First-principles data

Within r²SCAN, Ba1 Pt1 Sb1 (P$\bar{6}$m2) is found to have a width of the clear window above the lowest plasmon of 0.00 eV, a width of the hyperbolic range of photon energy of 0.34 eV, a chroma C* of 16, a lightness L* of 76, a redness a* of -3 and a yellowness b* of 16. Within r2SCAN+rVV10, K1 S2 Zr1 (R$\bar{3}$m) is found to have a width of the clear window above the lowest plasmon of 0.86 eV, a width of the hyperbolic range of photon energy of 1.18 eV, a chroma C* of 23, a lightness L* of 43, a redness a* of 2 and a yellowness b* of -23. Ti2Si2N5 (P-3m1) was studied in r2SCAN+rVV10, where its width of the clear window above the lowest plasmon equals 0.00 eV, its width of the hyperbolic range of photon energy equals 0.84 eV, its chroma C* equals 18, its lightness L* equals 56, its redness a* equals 10 and its yellowness b* equals 15. KPt2B2 (Cmcm) was studied in r²SCAN, where its width of the clear window above the lowest plasmon equals 1.25 eV, its width of the hyperbolic range of photon energy equals 0.84 eV, its chroma C* equals 10, its lightness L* equals 51, its redness a* equals -1 and its yellowness b* equals -10. Li4Pd2SiAs (P-4m2) was studied in r²SCAN, where its width of the clear window above the lowest plasmon equals 0.00 eV, its width of the hyperbolic range of photon energy equals 0.00 eV, its chroma C* equals 60, its lightness L* equals 84, its redness a* equals 0.00 and its yellowness b* equals 60. Within r²SCAN, Au2GaAl3 (Pn-3m) is found to have a width of the clear window above the lowest plasmon of 0.00 eV, a width of the hyperbolic range of photon energy of 0.00 eV, a chroma C* of 27, a lightness L* of 65, a redness a* of 20 and a yellowness b* of -19. Within r2SCAN+rVV10, Ge1 P1 Pd2 Sr2 (P$\bar{6}$m2) is found to have a width of the clear window above the lowest plasmon of 0.00 eV, a width of the hyperbolic range of photon energy of 1.81 eV, a chroma C* of 10, a lightness L* of 79, a redness a* of -2 and a yellowness b* of 10. Cu4 Li7 Si4 (P$\bar{4}$3m) was studied in r²SCAN, where its width of the clear window above the lowest plasmon equals 0.34 eV, its width of the hyperbolic range of photon energy equals 0.00 eV, its chroma C* equals 70, its lightness L* equals 92, its redness a* equals -14 and its yellowness b* equals 68.